crystal, space group, method, remark, result
AlRbSi, P63/mmc, r2SCAN+rVV10, -, total magnetic moment per formula unit 0.00 μB
Er3CsSe5, Pnma, HSEsol, 4f moments left out, net moment 0.00 μB/formula unit
GaKSb4, Pnma, DFT-r2SCAN, -, net magnetisation 0.00 μB per formula unit
beryllium carbonate, R-3, r2SCAN+rVV10, -, magnetic moment 0.00 μB/formula unit
SnFeMn2, F-43m, DFT-r2SCAN, another spin order may be lower, net magnetisation 9.27 μB per formula unit
NiMgLa2O6, R-3, r2SCAN+U, -, magnetic moment 0.00 μB/formula unit
Mg3Cs4F10, Cmce, DFT-r2SCAN, -, total spin moment 0.00 μB per formula unit
Tm4AsS3, Cmmm, r2SCAN+rVV10, 4f moments left out, magnetic moment 0.00 μB per formula unit
CrLi4GeO6, C2, r2SCAN+U, -, magnetic moment per formula unit 2.00 μB
Cu3Ru4O12, Im-3, DFT-r2SCAN, -, net moment per formula unit 7.00 μB
V2BaSb2, P4/mbm, DFT-r2SCAN, -, total magnetic moment per formula unit 0.00 μB
Cu2Sc7Te2, Imm2, DFT-r2SCAN, -, total magnetic moment per formula unit 1.95 μ_B
terbium iron garnet (Tb3Fe5O12), -, AM05, 4f moments left out, total spin moment 5.0 μB per formula unit
PuUY2P4, P2/m, DFT-r2SCAN, -, total spin moment 0.00 μB per formula unit
Al3Co3NbTi, Pmm2, DFT (LDA), another spin order may be lower, net magnetic moment 1.15 μB/formula unit
Al2Ni2ScSi, Pmmn, DFT-r2SCAN, -, magnetic moment 0.00 μB per formula unit